Ti6Ni7Zn16 (Fm-3m); r²SCAN; Vzz(Ti): 3.27 ×10²¹ V/m²; electric field gradient asymmetry η at the titanium nucleus: 0.00; Ti NQCC (absolute value): 19.5 MHz; highest-frequency Ti NQR line: 4.19 MHz